Task: estimate the r2SCAN+D3(BJ) result for ZrGe3S2Se6 [P1, no. 1].
Answer: N(E) within ~0.4 eV of E_F 0.283 states/eV per atom

Q: What does PBEsol give for Al2AuPd [P-3m1, no. 164]?
A: The N(E) within ~0.4 eV of E_F is 0.417 states/eV per atom.

Q: What does WC give for gold on the platinum site (9-fold site) in Pt3LaB [P4mm, no. 99] (Au doping level: 16.7%)?
A: The N(E) within ~0.4 eV of E_F is 0.408 states/eV per atom.

Q: What does HSE06 give for PbCdSe2 [P4/mmm, no. 123]?
A: The N(E) within ~0.4 eV of E_F is 0.111 states/eV per atom, the max. Γ phonon freq. (computed cell) is 114.9 cm-1 and the excess enthalpy over a mechanical mixture of Fm-3m PbSe and Fm-3m CdSe is 63.37 meV per atom.

Q: What does SOGGA give for Al substituting for Fe (next to 8 Fe) in Fe9PtNi2 [P4/mmm] (1 in 18)?
A: The N(E) within ~0.4 eV of E_F is 1.294 states/eV per atom, the degree of spin polarisation around E_F is -7.55 % and the maximum site-projected spin moment is 2.565 μB.

Q: What does PBEsol+SOC give for PdCoNb [Imm2, no. 44]?
A: The N(E) within ~0.4 eV of E_F is 0.910 states/eV per atom.

Task: estimate the HISS result for Pt substituting for Pd in La2FePdO6 [R-3] (1 in 4) (remark: not the ground state).
Answer: N(E) within ~0.4 eV of E_F 0.066 states/eV per atom, degree of spin polarisation around E_F -100 %, total magnetization of the cell 16 μB and maximum site-projected spin moment 4.100 μB

Task: estimate the r2SCAN+D4 result for sodium on the cadmium site (site 3 of 3) in InCd6CuO8 [P-42m, no. 111] (site fraction 1/12).
Answer: N(E) within ~0.4 eV of E_F 0.123 states/eV per atom, degree of spin polarisation around E_F -66.54 %, total magnetization of the cell 1.752 μB and maximum site-projected spin moment 0.598 μB

Task: estimate the r2SCAN result for Sr6Mg3ZnCu2 [Cmmm].
Answer: N(E) within ~0.4 eV of E_F 0.804 states/eV per atom, max. Γ phonon freq. (computed cell) 168.4 cm-1 and excess enthalpy over a mechanical mixture of P4/mmm Sr2MgZn and P4/mmm Sr2MgCu 4.341 meV per atom

Task: estimate the r2SCAN result for aluminum on the zinc site (4-fold site) in Zn3AgAu4Ba2 [C222, no. 21] (site fraction 1/9).
Answer: N(E) within ~0.4 eV of E_F 0.414 states/eV per atom

Q: What does r2SCAN give for CoPd4In3 [P2/m] (+0.8% biaxial strain in the (001) plane)?
A: The N(E) within ~0.4 eV of E_F is 0.383 states/eV per atom, the maximum site-projected spin moment is 1.954 μB, the E(ε) − E(0) is 1.029 meV per atom and the average in-plane stress (tensile positive) is 1.251 GPa.

Q: What does BLYP give for sodium on the strontium site in Bi4Ag3MgSr2 [C222, no. 21] (site fraction 1/6)?
A: The N(E) within ~0.4 eV of E_F is 0.162 states/eV per atom.

Q: What does HSE12 give for Sc substituting for Nb in Nb3Te4 [P63/m] (16.7% Sc)?
A: The N(E) within ~0.4 eV of E_F is 0.251 states/eV per atom.

Q: What does r2SCAN+rVV10 give for Mn substituting for Ta in HfTaNb6 [Amm2] (25% Mn)?
A: The N(E) within ~0.4 eV of E_F is 1.254 states/eV per atom.

Q: What does mBEEF give for In3Pt12Fe [P4/mmm, no. 123]?
A: The N(E) within ~0.4 eV of E_F is 0.640 states/eV per atom, the degree of spin polarisation around E_F is 4.03 % and the maximum site-projected spin moment is 3.624 μB.

Task: estimate the OFR2 result for a neutral missing molybdenum atom (6-fold site) in Mo10Si5P [C2, no. 5] (cell size N_atoms = 32).
Answer: N(E) within ~0.4 eV of E_F 0.638 states/eV per atom

Task: estimate the HSE06 result for Sn3In2S3Te3 [R3m, no. 160] (lattice parameters set to In2Ge3S3Te3 values).
Answer: N(E) within ~0.4 eV of E_F 0.248 states/eV per atom

Task: estimate the HSE06 result for a neutral Ge vacancy in Mn6Ge2P [P-62m] (27-atom cell).
Answer: N(E) within ~0.4 eV of E_F 0.367 states/eV per atom, degree of spin polarisation around E_F -18.23 %, total magnetization of the cell 61.05 μB and maximum site-projected spin moment 3.811 μB

Task: estimate the HSE06 result for Ca7Sn2GeN2 [Cmmm].
Answer: N(E) within ~0.4 eV of E_F 0.117 states/eV per atom

Task: estimate the r2SCAN result for a neutral missing germanium atom (site 7 of 7) in ordered Ge3.5Si2.5C [R3m, no. 160] (cell size N_atoms = 42).
Answer: N(E) within ~0.4 eV of E_F 0.171 states/eV per atom

Q: What does HSE06 give for La3ZnN [R-3c]?
A: The N(E) within ~0.4 eV of E_F is 0.415 states/eV per atom.

Q: What does optB86b-vdW give for Rh9TiHf2 [P-3m1, no. 164]?
A: The N(E) within ~0.4 eV of E_F is 0.919 states/eV per atom.

Task: estimate the mTASK result for Zr3GaN [Cmcm].
Answer: N(E) within ~0.4 eV of E_F 0.471 states/eV per atom

Q: What does WC give for ZrTiB4 [P6/mmm] (2 + 2 superlattice)?
A: The N(E) within ~0.4 eV of E_F is 0.116 states/eV per atom.